First-principles data

r2SCAN+D3(BJ) gives Ta2WTe6 (space group #12) a unit-cell volume of 474.5 Å³ and a number of formula units Z of 2.
DFT (PBEsol) predicts that Ni8AuCoSn2 (space group P3m1) has a unit-cell volume of 148.8 Å³ and a number of atoms in the cell of 12.
r2SCAN+rVV10 gives C7H17NO7S (space group #2) a unit-cell volume (66 atoms) of 514.1 Å³.
DFT (r2SCAN) gives Sc2HfAs3 (space group #139) a unit-cell volume of 241.7 Å³, a number of atoms in the cell of 12 and a volume per atom of 20.14 Å³.
DFT (PBEsol) gives AuRhSe2 (space group #194) a unit-cell volume (8 atoms) of 172.0 Å³.
DFT (r2SCAN) predicts that Ca2MgO3 (space group #164) has a unit-cell volume (6 atoms) of 73.50 Å³.
DFT (PBEsol) predicts that CaCr2As2 (space group #164) (remark: not the ground state) has a unit-cell volume of 99.81 Å³ and a number of atoms in the cell of 5.
MACE-MPA-0+D3(BJ) (machine-learned potential) predicts that Se5S4 (space group P1) (remark: doubtful: it relaxed to a cell whose proportions differ from the given one's by over 8%) has a unit-cell volume of 248.6 Å³ and a number of atoms in the cell of 9.
hybrid DFT (HSE06) predicts that NaLu2HF6 (space group #1) has a unit-cell volume of 727.2 Å³ and a number of formula units Z of 6.
r2SCAN+D4 gives CaP4 (space group #14) a unit-cell volume of 228.4 Å³, a number of formula units Z of 2 and a volume per atom of 22.84 Å³.
r2SCAN+U gives LaMnO3 (space group #127) a unit-cell volume of 120.2 Å³, a number of formula units Z of 2 and a volume per atom of 12.02 Å³.
PBE+D3 gives AlBAs2 (space group P-6m2) a unit-cell volume (4 atoms) of 93.91 Å³ and a volume per atom of 23.48 Å³.
DFT (r2SCAN) gives Co2Ni2AlSi7 (space group #42) a unit-cell volume of 618.5 Å³ and a number of atoms in the cell of 48.
SOGGA11 gives IrPtSi (space group #129) a unit-cell volume of 90.60 Å³, a number of formula units Z of 2 and a volume per atom of 15.10 Å³.
r2SCAN+rVV10 gives K6Mg5(CO3)8 (space group #166) a unit-cell volume (hexagonal axes, 129 atoms) of 1502 Å³.
DFT (PBEsol) gives TiO2 (space group P6222) a unit-cell volume of 177.6 Å³ and a number of formula units Z of 3.